Simulation summary

CaCu2O4 in I41/a, (001) surface by HSE06, as a correction to r²SCAN (remark: about 0.8 eV more on a face of like energy; a learned potential puts a cut that couldn't be used 0.13 J/m² lower) => depth of the HSE06 conduction band minimum below the vacuum level 4.47 eV, surface IP (HSE06, most stable facet) 6.74 eV